DFT results

We ran r2SCAN meta-GGA on Ti3NiBi (P21/m) and found that its energy above hull is 69 meV/atom, its cohesive energy is 4.45 eV/atom, its states at Fermi level is 0.56 per eV per atom, its unenhanced Sommerfeld coefficient is 6.65 mJ/(mol K²), its density is 7.60 g/cm³ and its formation energy with spin-orbit coupling is -0.236 eV/atom.